{"formula": "BaHgAsH", "sg": "R3m", "xc": "HSE06 hybrid DFT", "conventional cell volume (hexagonal axes) [Å³]": 453.8, "number of atoms in the cell": 12, "volume per atom [Å³]": 37.82}